La-Sc-Cu compound LaSc4Cu5 (P4/mmm) by DFT (r2SCAN) -> hull distance 23 meV per atom, cohesive energy E_c 4.18 eV/atom, total density of states (TDOS) at E_F 0.64 per eV per atom, Sommerfeld parameter γ from the bare DOS at E_F 15.0 mJ/(mol K²), calculated density 5.83 g/cm^3
LiSmPd2P2 (P-3m1) by PBEsol+DMFT -> coefficient of the T-linear term in the electronic heat capacity 6.564 mJ/(mol K²)
a-Ge–Te–Se (35 at.% Ge, 44 at.% Te and 21 at.% Se) by r2SCAN+rVV10 (remark: a learned potential made the glass) -> vibrational entropy (300 K) 5.35 k_B per atom, zero point energy E_ZP 23.0 meV per atom
In2CrTe4 (indium chromium telluride) (P-3m1) by r2SCAN+rVV10 -> hull distance 38 meV per atom, cohesive energy E_c 3.12 eV/atom, total density of states (TDOS) at E_F 0.30 per eV per atom, Sommerfeld parameter γ from the bare DOS at E_F 4.90 mJ/(mol K²), calculated density 5.71 g/cm^3, energy of formation including the spin-orbit interaction -0.395 eV/atom
ordered W0.75Mo0.25 (Immm) by DFT (r2SCAN) -> phonon entropy at 50 K 1.8 J/(mol K), phonon entropy at 100 K 8.9 J/(mol K), phonon entropy at 200 K 22.1 J/(mol K), phonon entropy at 298 K 31.2 J/(mol K), phonon entropy at 600 K 48.0 J/(mol K), phonon entropy at 1000 K 60.6 J/(mol K)
Sc3C2 (R-3c) by DFT (r2SCAN) -> hull distance 74 meV per atom, cohesive energy E_c 6.01 eV/atom, total density of states (TDOS) at E_F 0.60 per eV per atom, Sommerfeld parameter γ from the bare DOS at E_F 7.05 mJ/(mol K²), calculated density 3.46 g/cm^3
Cr-Mn-Pt compound CrMnPt14 (P4/mmm) by DFT (r2SCAN) -> hull distance 12 meV per atom, cohesive energy E_c 5.61 eV/atom, total density of states (TDOS) at E_F 1.21 per eV per atom, Sommerfeld parameter γ from the bare DOS at E_F 45.6 mJ/(mol K²), calculated density 19.52 g/cm^3, energy of formation including the spin-orbit interaction -0.207 eV/atom
Ni–Zr metallic glass (63 at.% Ni and 37 at.% Zr) by DFT (r2SCAN) (remark: a learned potential made the glass) -> total density of states (TDOS) at E_F 0.72 per eV per atom, band-structure Sommerfeld coefficient γ_band 2.0 ×10⁻⁴ k_B/K per atom
Nb4CN3 (P2/m) by PBEsol+DMFT -> coefficient of the T-linear term in the electronic heat capacity 6.960 mJ/(mol K²)
Ta-V-Ru compound TaV3Ru6 (P2_1/m) by DFT (r2SCAN) -> hull distance 43 meV per atom, cohesive energy E_c 6.27 eV/atom, total density of states (TDOS) at E_F 0.54 per eV per atom, Sommerfeld parameter γ from the bare DOS at E_F 12.8 mJ/(mol K²), calculated density 11.21 g/cm^3, energy of formation including the spin-orbit interaction -0.293 eV/atom
HfCoBN (P4/nmm) by DFT (r2SCAN) -> hull distance 117 meV per atom, cohesive energy E_c 6.55 eV/atom, total density of states (TDOS) at E_F 0.47 per eV per atom, Sommerfeld parameter γ from the bare DOS at E_F 4.44 mJ/(mol K²), calculated density 11 g/cm^3, energy of formation including the spin-orbit interaction -1.026 eV/atom
TiRhCoCd (I-4m2), on the lattice of TiRhCoIn by PBEsol+DMFT -> coefficient of the T-linear term in the electronic heat capacity 2.784 mJ/(mol K²)
Mg-Mn-Pt compound Mg5MnPt6 (Immm) by DFT (r2SCAN) -> hull distance 12 meV per atom, cohesive energy E_c 4.70 eV/atom, total density of states (TDOS) at E_F 0.22 per eV per atom, Sommerfeld parameter γ from the bare DOS at E_F 6.2 mJ/(mol K²), calculated density 12.13 g/cm^3, energy of formation including the spin-orbit interaction -0.837 eV/atom
Nb5Si3 (niobium silicide) (I4/mcm) by DFT (r2SCAN) -> heat capacity C_v at 50 K 23.2 J/(mol K), heat capacity C_v at 100 K 84.8 J/(mol K), heat capacity C_v at 200 K 150.4 J/(mol K), heat capacity C_v at 298 K 174.4 J/(mol K), heat capacity C_v at 600 K 192.8 J/(mol K), heat capacity C_v at 1000 K 196.8 J/(mol K) [experiment: heat capacity 43.349 cal/(mol K) (298 K)]
Mg2AlSi2 (magnesium aluminum silicide) (P-1) by DFT (r2SCAN) -> hull distance 121 meV per atom, cohesive energy E_c 3.27 eV/atom, total density of states (TDOS) at E_F 0.26 per eV per atom, Sommerfeld parameter γ from the bare DOS at E_F 3.05 mJ/(mol K²), calculated density 2.40 g/cm^3
AgCu2PS4 (Pmn2_1) by DFT (r2SCAN) -> theoretical density at a temperature of 300 K 4.37 g/cm^3, B_static 77 GPa, 0 K bulk modulus 75 GPa, 300 K bulk modulus 72 GPa, constant-pressure heat capacity at 300 K 180.8 J/(mol K), mass-specific heat capacity at 300 K 0.459 J/g·K
Hf-Pd-Ga compound HfPdGa2 (Pnma) by DFT (r2SCAN) -> hull distance 0.0 meV per atom, cohesive energy E_c 4.68 eV/atom, total density of states (TDOS) at E_F 0.15 per eV per atom, Sommerfeld parameter γ from the bare DOS at E_F 1.40 mJ/(mol K²), calculated density 10.76 g/cm^3, energy of formation including the spin-orbit interaction -0.643 eV/atom
CdTl2GePo4 (I-42m) by r2SCAN+rVV10 -> hull distance 0.0 meV per atom, cohesive energy E_c 2.68 eV/atom, total density of states (TDOS) at E_F 0.011 per eV per atom, Sommerfeld parameter γ from the bare DOS at E_F 0.24 mJ/(mol K²), calculated density 8.92 g/cm^3, energy of formation including the spin-orbit interaction -0.117 eV/atom
Zr-Co-Pt compound Zr4CoPt (P4/mcc) by DFT (r2SCAN) -> hull distance 32 meV per atom, cohesive energy E_c 6.02 eV/atom, total density of states (TDOS) at E_F 1.02 per eV per atom, Sommerfeld parameter γ from the bare DOS at E_F 14.40 mJ/(mol K²), calculated density 8.88 g/cm^3, energy of formation including the spin-orbit interaction -0.494 eV/atom
Mg-Ir-Al compound MgIrAl2 (Cmcm) by DFT (r2SCAN) -> hull distance 58 meV per atom, cohesive energy E_c 4.63 eV/atom, total density of states (TDOS) at E_F 0.36 per eV per atom, Sommerfeld parameter γ from the bare DOS at E_F 3.44 mJ/(mol K²), calculated density 6.62 g/cm^3, energy of formation including the spin-orbit interaction -0.617 eV/atom
TiAl3-type VPt3, -3% axial strain along [001] at fixed cross-section by PBEsol+DMFT -> coefficient of the T-linear term in the electronic heat capacity 14.276 mJ/(mol K²)
amorphous zinc tin gallium oxide (Sn/(Zn+Sn+Ga) = 0.38, Ga/(Zn+Sn+Ga) = 0.12) by r2SCAN+rVV10 (remark: a learned potential made the glass) -> vibrational entropy (300 K) 2.56 k_B per atom, zero point energy E_ZP 64.1 meV per atom
Ca2Pd5Cu2Ge (calcium palladium copper germanide) (P4/mbm) by DFT (r2SCAN) -> hull distance 67 meV per atom, cohesive energy E_c 4.15 eV/atom, total density of states (TDOS) at E_F 0.34 per eV per atom, Sommerfeld parameter γ from the bare DOS at E_F 8.0 mJ/(mol K²), calculated density 8.12 g/cm^3
AgPdF6 (silver palladium fluoride) (P-1) by DFT (r2SCAN) -> phonon entropy at 50 K 23.2 J/(mol K), phonon entropy at 100 K 65.6 J/(mol K), phonon entropy at 200 K 144.8 J/(mol K), phonon entropy at 298 K 205.6 J/(mol K), phonon entropy at 600 K 332.0 J/(mol K), phonon entropy at 1000 K 430.4 J/(mol K)
La5Au2C2 (lanthanum gold carbide) (Pbam) by DFT (r2SCAN) -> hull distance 0.0 meV per atom, cohesive energy E_c 5.19 eV/atom, total density of states (TDOS) at E_F 0.72 per eV per atom, Sommerfeld parameter γ from the bare DOS at E_F 15.30 mJ/(mol K²), calculated density 7.79 g/cm^3, energy of formation including the spin-orbit interaction -0.567 eV/atom
Ba-Zn compound Ba2Zn3 (Cmce) by DFT (r2SCAN) -> hull distance 62 meV per atom, cohesive energy E_c 1.85 eV/atom, total density of states (TDOS) at E_F 0.75 per eV per atom, Sommerfeld parameter γ from the bare DOS at E_F 8.85 mJ/(mol K²), calculated density 5.55 g/cm^3
TaNbCN (Pmn2_1) by PBEsol+DMFT -> coefficient of the T-linear term in the electronic heat capacity 3.148 mJ/(mol K²)
Cr-Ni-Rh compound CrNi2Rh3 (Cmmm) by DFT (r2SCAN) -> hull distance 71 meV per atom, cohesive energy E_c 4.88 eV/atom, total density of states (TDOS) at E_F 0.97 per eV per atom, Sommerfeld parameter γ from the bare DOS at E_F 13.74 mJ/(mol K²), calculated density 10.4 g/cm^3
ordered AgIn0.5Al0.5Se2 (I-4) by r2SCAN+rVV10, harmonic, at constant volume -> isochoric heat capacity at 298 K from r2SCAN harmonic lattice dynamics 94.0 J/(mol K)
Zr3InCN (P-3m1) by DFT (r2SCAN) -> hull distance 33 meV per atom, cohesive energy E_c 6.48 eV/atom, total density of states (TDOS) at E_F 0.42 per eV per atom, Sommerfeld parameter γ from the bare DOS at E_F 5.94 mJ/(mol K²), calculated density 7.11 g/cm^3
ZnCrTiS4 (Imma) by DFT (r2SCAN) -> phonon entropy at 50 K 11.2 J/(mol K), phonon entropy at 100 K 46.2 J/(mol K), phonon entropy at 200 K 121.8 J/(mol K), phonon entropy at 298 K 180.6 J/(mol K), phonon entropy at 600 K 294.7 J/(mol K), phonon entropy at 1000 K 382.2 J/(mol K)
Sr6Ag2Ga (Fmmm) by DFT (r2SCAN) -> hull distance 27 meV per atom, cohesive energy E_c 2.37 eV/atom, total density of states (TDOS) at E_F 0.68 per eV per atom, Sommerfeld parameter γ from the bare DOS at E_F 14.40 mJ/(mol K²), calculated density 3.97 g/cm^3